Simulation summary

With r2SCAN+rVV10 shifted to the HSE06 gap, we obtain for C5H4N2O4Zn [P21/c] a direct optical absorption onset E_onset at 1 μm⁻¹ of 4.45 eV, a calculated optical absorption onset relative to Eg of 0.23 eV, a direct optical absorption onset E_onset at 10 μm⁻¹ of 5.94 eV, an α at 589 nm (direct transitions only) of 0.00 per μm and an ideal solar cell efficiency η (thickness L = 0.5 μm, direct absorption) of 0.0 %.
With r2SCAN shifted to the HSE06 gap, we obtain for GaInMgO4 [Imma, No. 74] a direct optical absorption onset E_onset at 1 μm⁻¹ of 3.99 eV, a calculated optical absorption onset relative to Eg of 0.31 eV, a direct optical absorption onset E_onset at 10 μm⁻¹ of 4.83 eV, an α at 589 nm (direct transitions only) of 0.00 per μm and an ideal solar cell efficiency η (thickness L = 0.5 μm, direct absorption) of 0.0 %.
Calculations on H3NaNi2O10S2 [C2/m, No. 12] with r2SCAN+U shifted to the HSE06 gap yield a direct optical absorption onset E_onset at 1 μm⁻¹ of 5.72 eV, a calculated optical absorption onset relative to Eg of 0.62 eV, a direct optical absorption onset E_onset at 10 μm⁻¹ of 6.22 eV, an α at 589 nm (direct transitions only) of 0.00 per μm and an ideal solar cell efficiency η (thickness L = 0.5 μm, direct absorption) of 0.0 %.
With r2SCAN+rVV10 shifted to the HSE06 gap, we obtain for Cl3CuFK2 [Amm2, No. 38] a direct optical absorption onset E_onset at 1 μm⁻¹ of 3.28 eV, a calculated optical absorption onset relative to Eg of 0.14 eV, a direct optical absorption onset E_onset at 10 μm⁻¹ of 3.28 eV, an α at 589 nm (direct transitions only) of 0.00 per μm and an ideal solar cell efficiency η (thickness L = 0.5 μm, direct absorption) of 1.0 %.